{"compound": "barylite-1O (BaBe2Si2O7)", "method": "r2SCAN", "maximum longitudinal piezoelectric stress coefficient [C/m2]": 0.77, "maximum longitudinal piezoelectric strain constant [pC/N]": 3.6, "max. shear d coefficient [pC/N]": 2.6, "abs(d_h) [pC/N]": 5.0, "maximum longitudinal piezoelectric voltage coefficient [mV m/N]": 44.7, "largest electromechanical coupling k_t² [%]": 3.7}
{"compound": "RbKNa2Se2", "space_group": "P4mm", "method": "r²SCAN+rVV10", "distance to the convex hull [meV per atom]": 9, "cohesive energy [eV per atom]": 2.87, "density [g/cm^3]": 3.09}
{"compound": "bismuth arsenide(01-12) slab", "space_group": "R3m", "method": "rev-vdW-DF2", "surface energy γ [J/m^2]": 0.5}
{"compound": "RbIn4I5", "space_group": "I4/m", "system": "+2.25% biaxial strain in (001), no Poisson relaxation", "method": "r2SCAN", "calculated direct gap E_g,dir [eV]": 2.170}
{"compound": "Ti2CoRh2CuAl2", "space_group": "P-4m2", "method": "r2SCAN", "G-modulus [GPa]": 82.2, "E [GPa]": 215, "Poisson's coefficient ν": 0.31, "density [g/cm^3]": 7.30, "modulus of hydrostatic compression [GPa]": 184, "universal anisotropy index (5G_V/G_R + K_V/K_R − 6)": 0.66}
{"compound": "BaCaLa6Cu4N8", "space_group": "Amm2", "method": "r2SCAN", "incompressibility [GPa]": 102}
{"compound": "platinum digermanide", "space_group": "Cmce", "method": "r2SCAN", "incompressibility [GPa]": 135}
{"compound": "Rh4SiB", "space_group": "C2/c", "method": "r2SCAN", "Rh 4d orbital occupancy per atom": 8.3, "Rh 4d-band center vs. E_F (occupied states) [eV]": -2.80, "Si 3p orbital occupancy per atom": 2.6, "Si 3p-band center vs. E_F (occupied states) [eV]": -4.46, "B 2p orbital occupancy per atom": 2.3, "B 2p-band center vs. E_F (occupied states) [eV]": -4.33}